First-principles data

With WC, we obtain for a (110)-oriented surface of Hf5Zn3 [P4/mmm] (thickness t = 11.3 Å) a WF of 3.65 eV.

With r2SCAN meta-GGA, we obtain for CsAg2CeF8 [I422] a Curie temperature (Tc) of 16 K, a T_MFA of 19 K, a T_CW of 19 K and a spin wave (SW) bandwidth W_SW of 28 meV.

With WC, we obtain for TlCaF3 [Pm-3m] a calculated band-gap energy of 4.38 eV.

Calculations on MgCuN [P42/mmc] with r2SCAN meta-GGA (remark: doubtful: the gap is so narrow that the bands may be inverted) yield a directionally averaged hole effective mass (harmonic mean) of 0.109 mₑ.

Calculations on Cs2UI4F2 [C2/m] with HSE06 hybrid DFT yield a maximum magnitude of the atomic-sphere moment μ(U) of 1.57 μ_B.

With HSE06 hybrid DFT, we obtain for I-42d MgGeP2(101) on I-42d CuAlSe2(101), fit 2 (remark: this method missed its lab check) an electron barrier from CuAlSe2 into MgGeP2 of -0.44 eV.

Calculations on Mg3Zn4O7 [Imm2] with PBEsol+D3(BJ) yield a calculated largest energy gap near the Fermi level of 1.698 eV and a calculated energy gap between occupied and unoccupied states of 1.698 eV.

Calculations on nitrogen-site sulfur in ZnGa3ON3 [P1] (1a site at (0.15, 0.33, 0.44)) with HSE06 hybrid DFT (remark: further charges may be stable) yield a donor level (+1/0) above E_v of 2.58 eV and a donor level (+1/0) below E_c of 0.03 eV.

Calculations on Hf3Ti6Sn2C6Sb4 [P-31m] with r2SCAN meta-GGA yield a volume of 17.1 Å³/atom.

Calculations on K4U3NpO12 [Im-3m] with r2SCAN+U yield a ΔE_hull of 10 meV atom⁻¹ and a density of 6.77 g/cm^3.

Calculations on Tl2Pb2S3 [C2/m] ((001) plane strained biaxially by +2%, remaining dimensions unchanged) with vdW-DF-cx yield an E_strained − E_unstrained of 6.120 meV atom⁻¹ and an average in-plane normal stress (+ tensile, − compressive) of 1.639 GPa.

With r2SCAN+U, we obtain for Li5Mn6O12 [P1] an effective mass of electrons of 5.70 mₑ.

With r2SCAN+U and HSE06, we obtain for K2FeCl5·H2O [Pnma] a static dielectric constant of 7.1.

Calculations on O vacancy in NaPbB5O9 [P21/c] (site 4e at 0.43 0.63 0.73) with HSE06 hybrid DFT (remark: further charges may be stable) yield a transition level (+2/0) above E_v of 3.39 eV and a transition level (+2/0) below E_c of 2.56 eV.

With r2SCAN meta-GGA, we obtain for Ni2ZrSi [P63/mmc] a volume-normalised absorption cross-section of a small spherical particle in water over 400–700 nm of 11 μm²/μm³ and a volume-normalised absorption cross-section of a small spherical particle in water over 700–1350 nm of 6.1 μm²/μm³.

Calculations on positive charge carriers (holes) in P4ON6 [Pnnm] with r2SCAN+SOC yield a highest power factor normalised by the relaxation time at 300 K of 25 ×10¹⁰ W/(m K² s), a highest power factor normalised by the relaxation time at 600 K of 43 ×10¹⁰ W/(m K² s) and a highest power factor normalised by the relaxation time at 900 K of 48 ×10¹⁰ W/(m K² s).

Calculations on Rb4AgU3S8 [R-3m] with r2SCAN+rVV10 yield a U–S nearest-neighbor distance of 2.74 Å, an Ag–S nearest-neighbor distance of 2.87 Å and a Rb–S nearest-neighbor distance of 3.24 Å.

Calculations on a neutral vacancy on the sulfur sublattice (site 1 of 3) in Li2SnGeS4 [Cm] (32-atom cell, chemical potentials of the pure elements) with r2SCAN meta-GGA yield an energy of formation of 2.10 eV.

With PBEsol+D3, we obtain for K2PbSe2O8 [R-3m] ((11-20) plane strained biaxially by -2.4%, remaining dimensions unchanged) an E_strained − E_unstrained of 6.056 meV atom⁻¹ and an average in-plane normal stress (+ tensile, − compressive) of -2.996 GPa.

Calculations on CeMg2Si2-type BaPd2As2 with r2SCAN meta-GGA yield a ρ(300 K) of 26.6 micro-ohm cm.

With r2SCAN meta-GGA, we obtain for Ca2NiZn2 [C2/m] a volume of 21.6 Å³/atom.

Calculations on Tl2TeSe4 [C2/m] with r2SCAN+rVV10 shifted to the HSE06 gap yield a calculated absorption edge offset above E_g of 0.20 eV, a direct absorption edge (α = 10 μm⁻¹) of 1.47 eV, an optical absorption coefficient for vertical transitions at a wavelength of 589 nm of 25 per μm and a maximum theoretical PV efficiency for a 0.5-micrometer-thick absorber (direct absorption only) of 22.2 %.

Calculations on Y2OI3 [C2/m] with r2SCAN+rVV10 yield an effective mass of holes in the b direction of 2.3 mₑ and a hole band mass in a direction inclined at 2° to [001] of 22 mₑ.

Calculations on ZrFeRhSi2 [I-4m2] with r2SCAN+SOC yield a Zr orbital moment for magnetization along the b axis of -0.001 μ_B and a Fe orbital moment for magnetization along the b axis of 0.055 μ_B.

Calculations on Ca2HfTiP4 [P2/m] with r2SCAN meta-GGA yield an average interband ε₂ between 800 and 2500 nm of 14.

With PET-OMat-S (machine-learned potential), we obtain for Zr2MoAu [Fm-3m] (+2% biaxial strain in the (001) plane) a minimum optical phonon frequency ω_min at the Γ point (imaginary modes negative) of 116.4 1/cm.

With PET-OMat-S (machine-learned potential), we obtain for a neutral vacancy on the platinum sublattice (next to 4 Co, 2 Ni and 6 Pt) in CoPt2Ni [Pmm2] (32-atom cell, chemical potentials of the pure elements) an energy of formation of 1.67 eV.

With r2SCAN with HSE06 band edges, we obtain for strontium-site lanthanum in Sr2BiV3O11 [P-1] (2i site at (0.15, 0.25, 0.48), under the growth conditions most favorable for the defect) (remark: further charges may be stable) a formation energy (E_F = E_g/2) of -0.51 eV.

Calculations on PtCoO2 [R-3m] with DFT-LDA yield a density of states N(E) averaged over approximately E_F ± 0.4 eV of 0.285 states/eV per atom.

With HSE06+SOC, we obtain for electrons in Cu3NbTe3Se [R3m] a highest power factor normalised by the relaxation time at 300 K of 14 ×10¹⁰ W/(m K² s), a highest power factor normalised by the relaxation time at 600 K of 29 ×10¹⁰ W/(m K² s) and a highest power factor normalised by the relaxation time at 900 K of 39 ×10¹⁰ W/(m K² s).

Calculations on a Ga3Ir/a-ZrO2 gate stack with r2SCAN with HSE06 band edges (remark: a learned potential made the glass; doubtful) yield a barrier height Φ_Bp of 4.126 eV.

Calculations on a random solid solution of MgZnTe (Mg fraction 0.378) [F-43m] with r2SCAN+rVV10 yield a mixing energy per atom (ΔE_mix) of 15.8 meV atom⁻¹, an interaction parameter Ω of 0.134 eV per shared site, a density of 4.91 g/cm^3 and a volume in excess of the Vegard's law prediction of 0.0 %.